First-principles data

[DFT (r2SCAN)] PtTi₄Al₅ in P4/m: unit cell volume = 157.5 Å³, number of formula units Z = 1